Computed values

Compound; Symmetry; Functional; me* [m_0]
CuHPO3·2H2O; #14; r²SCAN+rVV10; 22.00